| Formula | Symmetry | Method | Remark | Result |
|---|---|---|---|---|
| Au2PbP2 | Cmcm | PET-MAD-S 1.6 (machine-learned potential) | - | unit cell volume (Z = 4) 423.0 Å³ |
| ZrNb2WO4(AsO4)4 | P4 | r²SCAN | - | unit cell volume 355.0 Å³; number of atoms in the cell 28 |
| orthorhombic Ti6C4As | Cmcm, orthorhombic | r²SCAN | - | unit cell volume 522.7 Å³; number of atoms in the cell 44 |
| tetragonal InZn5Ge | P4/mmm, tetragonal | r²SCAN | - | unit cell volume (Z = 1) 122.8 Å³; volume per atom 17.55 Å³ |
| tetragonal HgF | I4/mmm, tetragonal | LDA | - | unit cell volume (8 atoms) 128.9 Å³ |
| cubic PtCoMnMg | P-43m, cubic | GGA-PBEsol | - | unit cell volume 211.7 Å³; number of formula units Z 4 |
| Co3NiTe4O4 | I4mm | HSE12s | doubtful: the cell isn't fully relaxed | unit cell volume (24 atoms) 443.6 Å³ |
| orthorhombic MgSiP2 | Pna21, orthorhombic | PET-OMat-S (machine-learned potential) | - | unit cell volume (16 atoms) 341.0 Å³ |
| tetragonal Rh3Si | I-4, tetragonal | r²SCAN | - | unit cell volume (32 atoms) 430.7 Å³; volume per atom 13.46 Å³ |
| γ-Ge3N4 | - | r²SCAN | - | unit cell volume (56 atoms) 554.5 Å³ |
| tetragonal CuRh4Mo | I422, tetragonal | r²SCAN | - | unit cell volume 172.6 Å³; number of atoms in the cell 12 |
| trigonal Ge7Si | P3m1, trigonal | PET-MAD-S 1.6 (machine-learned potential) | - | unit cell volume 180.4 Å³; number of formula units Z 1 |
| orthorhombic Al2In3Sb2As3 | Imm2, orthorhombic | GGA-PBEsol | - | unit cell volume 567.6 Å³; number of formula units Z 2; volume per atom 28.38 Å³ |
| orthorhombic Sn2Ge6Se6TeS | Imm2, orthorhombic | PET-OMat-S (machine-learned potential) | - | unit cell volume 797.2 Å³; number of atoms in the cell 32 |
| monoclinic AuCrSe4 | P2/m, monoclinic | mBEEF | - | unit cell volume (Z = 1) 139.1 Å³ |
| cubic PdCdLi2 | Fm-3m, cubic | GGA-PBEsol | - | unit cell volume (16 atoms) 234.3 Å³ |
| tetragonal Cu2Sr3O4I2 | I4/mmm, tetragonal | r²SCAN+rVV10 | - | unit cell volume (Z = 2) 422.2 Å³ |
| Li3H3P2 | Pm | N12 | - | unit cell volume (Z = 1) 111.2 Å³; volume per atom 13.90 Å³ |
| cubic CrNaRb2Cl6 | Fm-3m, cubic | r²SCAN+U+rVV10 | - | unit cell volume (40 atoms) 1016 Å³ |
| monoclinic Cd3Ni3As4O16 | P21/c, monoclinic | r²SCAN+U | - | unit cell volume 670.3 Å³; number of formula units Z 2; volume per atom 12.89 Å³ |
| monoclinic Ba2GeO2S2 | P21/m, monoclinic | HSE | - | unit cell volume (Z = 2) 316.9 Å³ |
| monoclinic GaAl2In3P3As3 | Cm, monoclinic | PET-OMAD-S (machine-learned potential) | - | unit cell volume 578.6 Å³; number of formula units Z 2 |
| orthorhombic Ga2BaO4 | Ama2, orthorhombic | HSE | - | unit cell volume (28 atoms) 444.6 Å³ |
| cubic InPtZr6 | Pm-3, cubic | LDA | - | unit cell volume (8 atoms) 158.4 Å³ |